Calculated properties

- MnFe2O3(OH)3 [Pmn21]: r2SCAN+U largest altermagnetic splitting 0.23 eV, mean altermagnetic splitting 0.072 eV, lead of the best altermagnetic order over the best other 26.5 meV per magnetic atom
- theta-aluminium oxide [C2/m, No. 12], (001) surface, 22.0 Å thick film: HSE06@PBE computed band gap 4.62 eV [experiment: bulk Al2O3 (θ, C2/m): band gap 7.4 eV]
- GaCu2Te2I [I-4m2, No. 119]: r2SCAN+rVV10 volume 27.0 Å³ per atom
- zinc-blende ZnSe [F-43m], +3% biaxial strain in the (110) plane, other dimensions held: DFT (PBEsol) energy relative to the unstrained cell 16.07 meV/atom, mean in-plane stress, positive in tension 4.034 GPa
- Rh6CaSb4 [P-6m2, No. 187]: r2SCAN meta-GGA density 9.54 g/cm³, energy above competing phases -15 meV/atom, cohesive energy 4.70 eV/atom, states at Fermi level 0.49 per eV per atom
- AlNaK2As2 [Ibam, No. 72]: r2SCAN meta-GGA computed band gap 1.66 eV
- HgRhY2 [Fm-3m, No. 225], wavelength: 633, thickness: 10: PBEsol, for the best-conducting or the mean polarisation (remark: above a zero of ε1 at 1.70 eV that is too damped to count) energy of the lowest plasmon for the best-conducting or the mean polarisation 11.10 eV
- 4H-carborundum, (10-10) surface, 10.7 Å slab, dangling bonds saturated with H: DFT (PBEsol) computed smallest direct gap 2.462 eV [experiment: bulk SiC (cubic, F-43m): smallest direct gap 6.0 eV (300 K)]
- Mg2SrBr6 [R-3, No. 148]: HSE06+D3 volume 28.6 Å³ per atom
- Ir6Rh2Ni24La5 [P6/mmm, No. 191]: r2SCAN meta-GGA net moment 0.46 μB per atom
- SnCsAs3O6 [R3, No. 146]: r2SCAN meta-GGA density 3.56 g/cm³, energy above competing phases 92 meV/atom, cohesive energy 4.09 eV/atom
- Mo2WHfN4 [P2/m, No. 10]: DFT (PBE) shortest distance from W to its first shell of neighbours 2.190 Å, longest distance from W to its first shell of neighbours 2.192 Å
- AsClF4 [Cmcm, No. 63]: r2SCAN+D4 density 2.94 g/cm³, energy above competing phases 26 meV/atom
- CdP2H6Br2 [Cmcm, No. 63]: r2SCAN+D4 volume 17.5 Å³ per atom
- CaLaON [P21/c]: DFT (PBE) volume 16.8 Å³ per atom
- V16Ta5Zr3 [P3m1, No. 156]: r2SCAN meta-GGA volume 15.4 Å³ per atom